[PBE+D3(BJ)] Mo2S3Se (space group Pmm2): volume of the conventional unit cell = 214.5 Å³, number of formula units Z = 2, volume per atom = 17.87 Å³
[r2SCAN+rVV10] (NH₄)₂CdNi(SCN)₆ (space group P2₁/c): volume of the conventional unit cell = 876.6 Å³, number of formula units Z = 2
[HSE06] InGaB2P4 (space group P1): volume of the conventional unit cell = 399.4 Å³, number of formula units Z = 3, volume per atom = 16.64 Å³
[LDA] SnSi₂Ge₃ (space group Cmc2₁): volume of the conventional unit cell (24 atoms) = 554.1 Å³